La2Se3 (space group No. 62) was studied in r²SCAN+rVV10, where its cell volume equals 560.8 Å³ and its number of formula units Z equals 4.